First-principles data

Within DFT (r2SCAN), CuAsO (space group Pnma, no. 62) is found to have a cell volume (Z = 4) of 177.3 Å³ and a volume per atom of 14.78 Å³.
RbZnAs (space group P63/mmc, no. 194) was studied in DFT (r2SCAN), where its cell volume (Z = 2) equals 169.3 Å³.
Within PET-MAD-S 1.6 (machine-learned potential), MgSiAs2O8 (space group Amm2) is found to have a cell volume of 267.4 Å³, a number of formula units Z of 2 and a volume per atom of 11.14 Å³.
Within DFT (r2SCAN), Fr2HgF6 (space group Fm-3m, no. 225) is found to have a cell volume of 813.6 Å³ and a number of atoms in the cell of 36.
Sn3O2F2 (space group Pnma) was studied in r2SCAN+rVV10, where its cell volume equals 485.5 Å³ and its number of formula units Z equals 4.
Within MACE-MPA-0 (machine-learned potential), delta-Ga2O3 is found to have a cell volume (80 atoms) of 824.2 Å³ and a volume per atom of 10.30 Å³.
Sr4Nb5O15 (space group C2/m) was studied in r2SCAN+rVV10, where its cell volume (Z = 2) equals 638.4 Å³.
VRh (space group P4/mmm) was studied in DFT (LDA), where its cell volume equals 25.85 Å³, its number of atoms in the cell equals 2 and its volume per atom equals 12.92 Å³.